Simulation summary

tetragonal CdSiAs2(110) with a tetragonal ZnGeAs2(110) overlayer / r²SCAN+rVV10 / reversible work per unit area to separate the interface into two free surfaces 1.62 J m⁻² / shortest interatomic distance across the interface 2.37 Å / interfacial dipole shift 0.15 eV
Fm-3m LiF(100) on R-3m CaCN2(01-12) / r²SCAN+rVV10 / work per unit area to separate the interface into two free surfaces 0.526 J m⁻² / shortest interatomic distance across the interface 2.10 Å / interface dipole potential step ΔV -0.426 eV
tetragonal InGaAs2(001) [zincblende (100)] with a monoclinic V2Se9(110) overlayer / r²SCAN+rVV10 / work per unit area to separate the interface into two free surfaces 0.684 J m⁻² / shortest interatomic distance across the interface 2.49 Å / interface dipole potential step ΔV 0.861 eV
tetragonal MgF2(100) with a tetragonal BaNb4O6(001) overlayer / r²SCAN+rVV10 (remark: this method failed a lab check: work of separation) / work per unit area to separate the interface into two free surfaces 0.66 J m⁻²
hexagonal MoSe2(0001) with a hexagonal Ru(0001) overlayer / r²SCAN+rVV10 (remark: this method failed a lab check: work of separation) / work per unit area to separate the interface into two free surfaces 1.45 J m⁻²
Ta(110)/ZrO2(100) (polar orthorhombic hafnia structure) interface / r²SCAN+rVV10 (remark: this method failed a lab check: a work of adhesion's change between two substrates) / reversible work per unit area to separate the interface into two free surfaces 2.67 J m⁻² / work of adhesion (capped at twice the metal surface energy) 2.67 J m⁻² / equilibrium contact angle 94 degrees
rhombohedral Pd20Te7(10-11) with a TaN(11-20) [P-6m2] overlayer / r²SCAN+rVV10 / work per unit area to separate the interface into two free surfaces 3.54 J m⁻² / shortest interatomic distance across the interface 2.08 Å / contact potential difference Φ(TaN) − Φ(Pd20Te7) -0.365 eV
R-3m RbYS2(0001) on R-3m RbLuO2(0001), fit 2 / r²SCAN+rVV10 / work per unit area to separate the interface into two free surfaces 1.12 J m⁻² / shortest interatomic distance across the interface 2.62 Å / interface dipole potential step ΔV 0.0645 eV
cubic SrHg(110) with a tetragonal MoSi2(110) overlayer / r²SCAN+rVV10 / work per unit area to separate the interface into two free surfaces 1.82 J m⁻² / shortest interatomic distance across the interface 2.77 Å / contact potential difference Φ(MoSi2) − Φ(SrHg) 1.24 eV
cubic Yb(100) with a cubic ErSb(100) overlayer / r²SCAN+rVV10 / work per unit area to separate the interface into two free surfaces 1.22 J m⁻² / shortest interatomic distance across the interface 3.04 Å
P21/m ZrTe3(001) on P63/mmc InSe(0001) / r²SCAN+rVV10 (remark: this method failed a lab check: work of separation) / work per unit area to separate the interface into two free surfaces 0.25 J m⁻²
tetragonal PbTiO3(100) with a cubic BAs(110) overlayer / r²SCAN+rVV10 / work per unit area to separate the interface into two free surfaces 0.81 J m⁻² / shortest interatomic distance across the interface 1.40 Å / interface dipole potential step ΔV 0.99 eV